First-principles data

At the PBEsol+DMFT level, tetragonal SrCo2Sb2 (I4/mmm, #139) shows an electronic heat capacity coefficient γ of 30.825 mJ/(mol K²).